Computed values

tetragonal Bi$_{2}$ClDyO$_{4}$ (space group P4/mmm), at 600 K by DFT (r2SCAN) => median heat-carrier MFP 12 nm, median speed of heat-carrying phonons 2.2 km/s, median phonon lifetime (heat-carrying modes) 5.5 ps
monoclinic copper arsenide CuAs$_{2}$ (space group P2$_{1}$/c), temperature: 600, bands: hse06, carriers: electrons, doping: 19 by strained cells' stresses (r²SCAN) => longitudinal modulus M passed to AMSET 131 GPa
MgMnB4 (space group P6/mmm) by DFT (r2SCAN) => interband contribution to ε$_{2}$ at 3 eV 9.5, interband contribution to ε$_{2}$ at 5 eV 8.0
monoclinic tantalum niobium carbide Ta$_{4}$Nb$_{2}$C$_{5}$ (space group C2/m) by DFT (r2SCAN) => cell length a 5.458 Å, cell parameter along the b axis 9.445 Å, lattice constant c 5.451 Å, density ρ 12.16 g/cm^3, mean NN distance 2.147 Å, lattice angle β of the conventional cell 109.5 degrees
LiZrMn2Se6 (space group P-3m1), neutral Se vacancy (next to 3 Zr), 30-atom cell, from the pure elements by r²SCAN+rVV10 => defect formation enthalpy ΔH$_{f}$ 3.30 eV
MgCrBO4 (space group Pnma) by r²SCAN+U => bulk modulus B 175 GPa
Hf5MnRh4 (space group P4/mmm) by DFT (r2SCAN) (remark: metallic, and in good metals electrons carry most of the heat) => K/μ 3.10, longitudinal sound velocity 4.47 km/s, shear-wave speed c$_{s}$ 2.12 km/s, average sound velocity 2.39 km/s, Debye temperature 277 K, minimum lattice thermal conductivity 0.74 W/m·K
orthorhombic RuP$_{2}$ (101)/tetragonal SnF$_{4}$ (001) junction by r²SCAN+rVV10 => W$_{sep}$ 0.522 J m-2, shortest distance across the interface 2.31 Å, interface dipole potential -2.07 eV